DFT results

Crystal, Symmetry, Theory, Cell volume (22 atoms) [Å³], Volume per atom [Å³]
Cl2I6Si3, No. 5, rev-vdW-DF2, 832.0, 37.82